Calculated properties

MoSi2 (001)/Bi (0001) interface; r2SCAN+rVV10; work of separation 0.90 J m-2; W_adh (upper limit 2 × metal surface energy) 0.62 J m-2; wetting angle θ 0 degrees; interface distance d_int 2.45 Å
P4_2/nmc HfO2 (101)/P6_3/mmc InSe (0001); r2SCAN+rVV10; work of separation 0.35 J m-2; minimum interfacial distance 3.09 Å; dipole-induced potential shift at the interface 0.32 eV
Cu3Au(111) on Pt2Si(100) (ThH2 structure); r2SCAN+rVV10; work of separation 2.98 J m-2; W_adh (upper limit 2 × metal surface energy) 2.98 J m-2; wetting angle θ 34 degrees; interface distance d_int 2.08 Å
Fm-3m CoSi2 (111)/Pmn2_1 TaIrTe4 (001); r2SCAN+rVV10; work of separation 0.51 J m-2; minimum interfacial distance 2.75 Å; Φ(CoSi2) − Φ(TaIrTe4) 0.68 eV
R-3m CuAlO2 (01-12)/Pnma GeSe (100); r2SCAN+rVV10; work of separation 0.56 J m-2; minimum interfacial distance 2.73 Å; dipole-induced potential shift at the interface 0.03 eV
Fddd TiGe2 (111)/P6_3/mmc Mo2GaC (0001); r2SCAN+rVV10; work of separation 3.69 J m-2; minimum interfacial distance 2.48 Å; Φ(TiGe2) − Φ(Mo2GaC) -0.303 eV
P2_1/c LaTaO4 (001)/Pbca ZnAs (010); r2SCAN+rVV10; work of separation 0.85 J m-2; minimum interfacial distance 1.91 Å; dipole-induced potential shift at the interface -0.89 eV
Pmc21 AlGaN2(100) [wurtzite (11-20)] on Pnna BiNbO4(010); r2SCAN+rVV10; work of separation 1.66 J m-2; minimum interfacial distance 1.88 Å; dipole-induced potential shift at the interface 2.20 eV
P6_3/mmc Mg (0001)/P-4m2 Si3Ge (112) [diamond structure (110)]; r2SCAN+rVV10 (remark: this method failed a lab check: work of separation); work of separation 1.80 J m-2
P6_3/mmc Zn (0001)/P-4m2 InGaSb2 (100) [zincblende (110)]; r2SCAN+rVV10 (remark: this method failed a lab check: work of separation); work of separation 0.68 J m-2
Pmmn Cu3Al (100)/Fm-3m Cu (111); r2SCAN+rVV10; work of separation 3.57 J m-2; minimum interfacial distance 2.53 Å; Φ(Cu3Al) − Φ(Cu) -0.0858 eV
P42/mnm TiO2(110) on P21 Te2O5(001), fit 2; r2SCAN+rVV10; work of separation 0.846 J m-2; minimum interfacial distance 1.85 Å; dipole-induced potential shift at the interface 0.332 eV
TiAl(101) on O-ended PtCoO2(0001) (delafossite structure); r2SCAN+rVV10 (remark: this method failed its lab check); work of separation 4.41 J m-2; W_adh (upper limit 2 × metal surface energy) 4.09 J m-2; wetting angle θ 0 degrees
Cmcm BaPd (010)/Fm-3m PtIn2 (110); r2SCAN+rVV10; work of separation 1.37 J m-2; minimum interfacial distance 2.90 Å; Φ(BaPd) − Φ(PtIn2) -2.37 eV
Pnma HfSi (001)/P2_1/m Y2S3 (10-1); r2SCAN+rVV10 (remark: this method failed a lab check: work of separation); work of separation 1.09 J m-2
diamond-structured C (001)/Bi (0001) interface; r2SCAN+rVV10 (remark: this method failed its lab check); work of separation 0.83 J m-2; W_adh (upper limit 2 × metal surface energy) 0.62 J m-2; wetting angle θ 0 degrees [measured: Bi on C (graphite): work of adhesion 0.095 J/m² (liquid metal, contact angle)]
Fm-3m LiH (100)/P6_3/mmc Al5C3N (0001); r2SCAN+rVV10; work of separation 0.80 J m-2; minimum interfacial distance 2.00 Å; dipole-induced potential shift at the interface -0.80 eV
P-3m1 SnS2 (0001)/C222_1 Y3TaO7 (110); r2SCAN+rVV10; work of separation 0.499 J m-2; minimum interfacial distance 2.91 Å; dipole-induced potential shift at the interface -0.0417 eV
P63mc AlN(10-10) on C2/m Zn2V2O7(110); r2SCAN+rVV10; work of separation 2.13 J m-2; minimum interfacial distance 1.82 Å; dipole-induced potential shift at the interface 0.376 eV
Fm-3m Al (111)/R-3c Al2O3 (0001); r2SCAN+rVV10 (remark: this method failed a lab check: work of separation); work of separation 1.05 J m-2
Pm-3m VRh3 (111)/I-42d CuPN2 (100); r2SCAN+rVV10 (remark: this method failed a lab check: work of separation); work of separation 3.24 J m-2
Ca(001) on MoB(112) (α-MoB structure); r2SCAN+rVV10; work of separation 2.31 J m-2; W_adh (upper limit 2 × metal surface energy) 1.10 J m-2; wetting angle θ 0 degrees; interface distance d_int 2.19 Å
P6_3/mmc InGaO3 (10-12)/Fm-3m PbTe (100); r2SCAN+rVV10; work of separation 0.660 J m-2; minimum interfacial distance 2.35 Å; dipole-induced potential shift at the interface 0.774 eV
Pnma NiSi (011)/P6_3/mmc NiSb (10-10); r2SCAN+rVV10; work of separation 2.36 J m-2; minimum interfacial distance 2.30 Å; Φ(NiSi) − Φ(NiSb) 0.0331 eV
Cmcm ScGe (010)/Cmcm SrSn (010); r2SCAN+rVV10; work of separation 0.82 J m-2; minimum interfacial distance 3.04 Å; Φ(ScGe) − Φ(SrSn) 0.74 eV
P42/ncm AuBr(001) on I4/mmm Rb2HgO2(110), fit 3; r2SCAN+rVV10; work of separation 0.241 J m-2; minimum interfacial distance 3.13 Å; dipole-induced potential shift at the interface 0.356 eV
Pnma LaFeO3 (001)/Fm-3m MgSe (100); r2SCAN+rVV10; work of separation 1.01 J m-2; minimum interfacial distance 2.02 Å; dipole-induced potential shift at the interface -0.82 eV
Pm-3m SrTiO3 (110)/P-43m Cu3VSe4 (110), fit 2; r2SCAN+rVV10; work of separation 0.830 J m-2; minimum interfacial distance 1.90 Å; dipole-induced potential shift at the interface -0.220 eV
P2_1/m Pt6Si5 (001)/R-3m MoB2 (01-12); r2SCAN+rVV10; work of separation 3.47 J m-2; minimum interfacial distance 2.11 Å; Φ(Pt6Si5) − Φ(MoB2) 0.92 eV
Pm-3m SrTiO3(100) on Pnnm FeP2(101); r2SCAN+rVV10; work of separation 1.84 J m-2; minimum interfacial distance 1.68 Å; dipole-induced potential shift at the interface -0.656 eV
F-43m InSb (110)/P31c Ge3N4 (10-10); r2SCAN+rVV10; work of separation 1.39 J m-2; minimum interfacial distance 2.07 Å; dipole-induced potential shift at the interface -0.48 eV
Fm-3m Pt (100)/Fm-3m MgSe (100); r2SCAN+rVV10 (remark: this method failed a lab check: work of separation); work of separation 1.77 J m-2